Simulation summary

## trigonal SrZrTeO6 (P312, no. 149)
r²SCAN0 results
volume of the conventional unit cell (9 atoms): 131.6 Å³

## monoclinic ordered In0.5Ga0.5Se (Pm, no. 6)
PET-MAD-S 1.6+D3(BJ) (machine-learned potential) results
volume of the conventional unit cell (8 atoms): 213.4 Å³
volume per atom: 26.68 Å³

## trigonal InAuNiSn (P3m1, no. 156)
SCAN results
volume of the conventional unit cell: 76.36 Å³
number of atoms in the cell: 4

## hexagonal Zr2Be2SiB (P-62m, no. 189)
r2SCAN meta-GGA results
volume of the conventional unit cell: 237.6 Å³
number of formula units Z: 3
volume per atom: 13.20 Å³

## orthorhombic CaCdO2 (Cmmm, no. 65)
HSE06 hybrid DFT results
volume of the conventional unit cell (24 atoms): 320.6 Å³
volume per atom: 13.36 Å³

## RhSnCl5 (P21/c)
HSEsol results
volume of the conventional unit cell: 885.4 Å³
number of formula units Z: 4

## cubic LuAl (Pm-3m, no. 221)
DFT (PBEsol) results
volume of the conventional unit cell: 41.66 Å³
number of formula units Z: 1

## hexagonal KBaMo6Te6 (P-6, no. 174)
r2SCAN meta-GGA results
volume of the conventional unit cell (14 atoms): 375.1 Å³